DFT results

Crystal, Symmetry, Method, Result
Al4Se3Po2, C2/m, HSE06, volume of the conventional unit cell (Z = 2) 422.0 Å³
ThNiBeC, P4/nmm, r2SCAN, conventional cell volume 113.7 Å³; number of atoms in the cell 8; volume per atom 14.21 Å³
Ba3CaF8, Pm-3m, r2SCAN, unit cell volume (12 atoms) 217.2 Å³
CuMn5(PO4)6, P1, r²SCAN+U, cell volume V (Z = 1) 421.2 Å³
InGa2PAs2, I-4m2, BEEF-vdW, cell volume V (12 atoms) 298.7 Å³
CoTe, P63/mmc, MACE-MPA-0 (machine-learned potential), cell volume V (4 atoms) 70.73 Å³; volume per atom 17.68 Å³
Y2Mo3Sn4, P21/c, r2SCAN, cell volume V 382.1 Å³; number of atoms in the cell 18; volume per atom 21.23 Å³
Ba6Pd2HBr3, C2/m, r²SCAN+rVV10, conventional cell volume 828.5 Å³; number of formula units Z 2